Ta2Nb5Mo4 in C2/m, #12; DFT-r2SCAN; resistivity times mean free path along worst axis 10.0 ×10⁻¹⁶ Ω m²